Computed values

- TiNBr/MoS$_2$ bilayer: HSE06 with r2SCAN's spin-orbit shift theoretical E$_g$(MoS$_2$) 2.074 eV, theoretical E$_g$(TiNBr) 1.597 eV
- Ca$_2$AsI (R$\bar{3}$m): diffusion Monte Carlo on cohesion (with LDA's fixed nodes, against r2SCAN+rVV10) DMC correction to the cohesive energy -0.24 eV per atom
- Cs$_2$NaGaI$_4$ (P2/m): r2SCAN electron band mass 0.56 mₑ
- Ti$_2$CrMn (Fm$\bar{3}$m), double counting: fixed, bands: r2scan, kelvin: 600: r2SCAN+DMFT at 600 K with a fixed double counting, paramagnetic E$_g$ (DMFT, paramagnetic) 0.0 eV, largest persistent on-site moment along one axis in the paramagnetic DMFT solution 1.47 μ_B, largest single-axis instantaneous local moment from dynamical mean-field theory 2.37 μ_B
- P63/mmc Cr2AlC(0001) on R-3m YOF(0001): r2SCAN+rVV10 shortest nearest-neighbor distance across the interface 2.17 Å, interfacial dipole energy 1.65 eV
- Cd$_3$Te$_2$Se (Cc): r2SCAN density ρ 5.63 g/cm^3, ΔE vs. competing phases 8 meV/atom, crystal binding energy relative to isolated atoms 2.34 eV per atom
- Sc$_2$MgPd$_4$In (P4/mmm): r2SCAN shear modulus μ 38.6 GPa, modulus of elasticity 105 GPa, Poisson's ratio 0.36, density ρ 7.93 g/cm^3, incompressibility K 122 GPa, universal anisotropy factor A$_U$ 1.2
- Sr$_2$Mn$_3$As$_2$O$_2$ (I$\bar{4}$m2), using the Ba$_2$Mn$_3$As$_2$O$_2$ cell parameters: SOGGA theoretical bandgap energy 0.00 eV